Computed values

optB86b-vdW gives SiF4 [I4/mmm] a unit cell volume of 110.5 Å³, a number of formula units Z of 2 and a volume per atom of 11.05 Å³.
r2SCAN meta-GGA predicts that Sr$_3$AlO [Pm-3m] has a conventional cell volume of 138.0 Å³, a number of formula units Z of 1 and a volume per atom of 27.60 Å³.
r²SCAN+D3(BJ)-ATM gives Ba$_2$Zn$_3$CdO$_6$ [C2] a conventional cell volume of 333.4 Å³ and a number of formula units Z of 2.
r²SCAN+U gives InAlW2O8 [P-3m1] a unit-cell volume of 195.8 Å³ and a number of formula units Z of 1.
HSE06 hybrid DFT predicts that Co$_2$PdAl$_4$ [Imm2] has a unit cell volume of 184.7 Å³ and a number of formula units Z of 2.
r2SCAN meta-GGA predicts that ThNp$_3$S$_4$ [Cmmm] has a cell volume of 362.7 Å³ and a number of formula units Z of 2.
PET-OMat-S (machine-learned potential) predicts that Ge$_7$Si [P3m1] has a cell volume of 187.3 Å³ and a number of atoms in the cell of 8.
r²SCAN+rVV10 gives Ho2ScIn3Te6 [C2/m] a unit cell volume of 766.6 Å³, a number of formula units Z of 2 and a volume per atom of 31.94 Å³.
PET-OMat-S (machine-learned potential) predicts that Y$_3$In$_2$N$_5$ [R-3m] has a volume of the conventional unit cell (hexagonal axes, Z = 3) of 420.4 Å³ and a volume per atom of 14.01 Å³.
PET-OMAD-S (machine-learned potential) gives AsTeS [C2/m] (remark: doubtful: it relaxed to a cell whose proportions differ from the given one's by over 8%) a volume of the unit cell (12 atoms) of 299.3 Å³.
DFT-LDA predicts that rutile-type molybdenum dioxide has a unit-cell volume (Z = 2) of 63.71 Å³.
r2SCAN meta-GGA gives KNa3Ag8S6 [Cm] a cell volume of 754.1 Å³, a number of atoms in the cell of 36 and a volume per atom of 20.95 Å³.
DFT (PBEsol) gives ScZrCu$_2$ [P4/mmm] a conventional cell volume (4 atoms) of 66.34 Å³.
r²SCAN+rVV10 predicts that AgAu(OH)$_2$ [P1] has a cell volume of 875.2 Å³, a number of atoms in the cell of 78 and a volume per atom of 11.22 Å³.
optB86b-vdW predicts that IrOsO2Br4 [C2/m] has a volume of the unit cell (16 atoms) of 334.4 Å³.
r2SCAN meta-GGA gives Hf3NbSi4As4 [C2/m] a unit cell volume (48 atoms) of 828.5 Å³ and a volume per atom of 17.26 Å³.
MACE-MPA-0 (machine-learned potential) predicts that LiHgSn [P6$_3$/mmc] has a conventional cell volume (Z = 2) of 136.6 Å³.
HSE06+D3 gives β-iron monoboride a unit cell volume (8 atoms) of 68.16 Å³.
DFT (PBEsol) predicts that LuScCS [R3m] has a unit cell volume (hexagonal axes, 12 atoms) of 188.9 Å³.
HSE06 hybrid DFT predicts that β1-F6K2Th has a conventional cell volume of 145.6 Å³ and a number of formula units Z of 1.
N12 predicts that SrYFe$_2$O$_5$ [P4/mmm] (remark: doubtful) has a unit cell volume (9 atoms) of 101.9 Å³.
PET-MAD-S 1.6 (machine-learned potential) predicts that CsPd$_2$F$_5$ [Imma] has a volume of the unit cell (32 atoms) of 557.2 Å³.
DFT-LDA predicts that MgYCu [P-62m] has a unit-cell volume of 180.0 Å³ and a number of atoms in the cell of 9.
PET-OMat-S (machine-learned potential) gives fluorite-type platinum dialuminide [Fm-3m] a unit-cell volume of 211.5 Å³ and a number of atoms in the cell of 12.
SevenNet-0 (machine-learned potential) predicts that IrCu$_3$Al$_8$ [C2] has a volume of the unit cell (Z = 2) of 362.9 Å³.
DFT-LDA predicts that PbHg$_2$ [P6/mmm] has a unit cell volume (Z = 1) of 72.74 Å³.
PET-OMat-S+D3(BJ) (machine-learned potential) gives BiTeI [P63mc] a unit cell volume of 224.0 Å³ and a number of formula units Z of 2.
vdW-DF2 gives Ba2SmInSe5 [Cmc21] a unit-cell volume (Z = 4) of 1206 Å³.
r2SCAN meta-GGA gives cubic tricobalt tetraselenide a conventional cell volume of 995.1 Å³ and a number of atoms in the cell of 56.
DFT (PBEsol) gives MgCd$_5$Te$_6$ [Pm] a cell volume of 408.4 Å³, a number of atoms in the cell of 12 and a volume per atom of 34.03 Å³.
r2SCAN meta-GGA predicts that HfFeSi [Pnma] has a conventional cell volume of 178.8 Å³ and a number of formula units Z of 4.
r²SCAN+rVV10 gives Sc$_4$PtNi$_2$Ga [R-3m] a unit cell volume (hexagonal axes, Z = 3) of 402.9 Å³ and a volume per atom of 16.79 Å³.